Q: What does Stillinger-Weber (force field) give for Cd3HgS2Se2 (R3m)?
A: The unit cell volume (hexagonal axes) is 630.9 Å³ and the number of formula units Z is 3.

Q: What does hybrid DFT (HSE06) give for Sr2Au3Ge (R-3m)?
A: The unit cell volume (hexagonal axes, Z = 3) is 413.2 Å³ and the volume per atom is 22.96 Å³.

Task: estimate the DFT (PBE) result for Hg4S3Te (Cm).
Answer: unit cell volume 472.8 Å³ and number of formula units Z 2

Q: What does DFT (r2SCAN) give for ScPd8 (I4/mmm)?
A: The unit cell volume is 274.5 Å³ and the number of atoms in the cell is 18.

Task: estimate the WC result for Ag2GaAlS4 (I-4).
Answer: unit cell volume 336.2 Å³, number of formula units Z 2 and volume per atom 21.01 Å³

Task: estimate the r2SCAN+rVV10+SOC result for RuBiPb (Fdd2).
Answer: unit cell volume (48 atoms) 1150 Å³ and volume per atom 23.96 Å³

Q: What does DFT (r2SCAN) give for Gd4RhIn (F-43m)?
A: The unit cell volume (96 atoms) is 2607 Å³.

Q: What does DFT (PBEsol) give for LaMg2Ag4 (I4/mmm)?
A: The unit cell volume is 282.3 Å³, the number of formula units Z is 2 and the volume per atom is 20.17 Å³.

Task: estimate the DFT (r2SCAN) result for RbInAsH (P3m1).
Answer: unit cell volume 105.2 Å³, number of atoms in the cell 4 and volume per atom 26.30 Å³

Task: estimate the DFT (PBEsol) result for In3Al2AsN2P2 (Cm).
Answer: unit cell volume (20 atoms) 381.3 Å³

Q: What does SevenNet-0 (machine-learned potential) give for Ti4RuRh (P4/mmm)?
A: The unit cell volume is 93.21 Å³ and the number of formula units Z is 1.

Task: estimate the r2SCAN+SOC result for Zr4Ti4SiGe3 (I4mm).
Answer: unit cell volume (24 atoms) 432.1 Å³

Q: What does PBE+D3(BJ) give for AlB3N4 (Pmm2)?
A: The unit cell volume is 82.73 Å³ and the number of formula units Z is 1.

Q: What does MACE-MPA-0 (machine-learned potential) give for HfTiZr2O2 (P1)?
A: The unit cell volume is 180.1 Å³ and the number of formula units Z is 2.

Q: What does DFT (r2SCAN) give for Pa2Pt2In (P4/mbm)?
A: The unit cell volume is 222.3 Å³ and the number of atoms in the cell is 10.

Q: What does DFT (PBEsol) give for Ag2MgSiO4 (I-4)?
A: The unit cell volume is 205.1 Å³ and the number of atoms in the cell is 16.

Task: estimate the DFT-LDA result for K3SH (Pm-3m).
Answer: unit cell volume (Z = 1) 116.2 Å³

Task: estimate the MACE-MPA-0 (machine-learned potential) result for RbCaSbI6 (P312).
Answer: unit cell volume 459.8 Å³ and number of atoms in the cell 9

Q: What does DFT (PBEsol) give for Pt5FeZn4 (P4/mmm)?
A: The unit cell volume is 138.9 Å³, the number of atoms in the cell is 10 and the volume per atom is 13.89 Å³.

Task: estimate the DFT (r2SCAN) result for IrOs2O6 (Pnnm).
Answer: unit cell volume (18 atoms) 191.3 Å³

Task: estimate the DFT (r2SCAN) result for Tl2Ta4O11 (C222_1).
Answer: unit cell volume (68 atoms) 873.8 Å³

Task: estimate the MACE-MPA-0 (machine-learned potential) result for PbSi3 (R3m).
Answer: unit cell volume (hexagonal axes, 12 atoms) 300.7 Å³ and volume per atom 25.05 Å³

Q: What does DFT (r2SCAN) give for YMg9Pd3 (C2/m)?
A: The unit cell volume is 517.4 Å³, the number of formula units Z is 2 and the volume per atom is 19.90 Å³.

Q: What does mBEEF give for BaCaLa2Ir (P4/mmm)?
A: The unit cell volume (5 atoms) is 191.8 Å³ and the volume per atom is 38.35 Å³.